When rock-salt InN (space group Fm-3m) is calculated with GGA-PBEsol, the volume of the unit cell (Z = 4) is 99.95 Å³.